formula & theory & unit-cell volume (2 atoms) [Å³] \\
\hline
body-centered cubic Sr & DFT (LDA) & 92.12 \\